r²SCAN+U gives Cu2NiO4 (space group C2/c) a compression modulus of 148 GPa.
r²SCAN predicts that Bi2RhMg (space group P-3m1, trigonal) has a compression modulus of 69 GPa.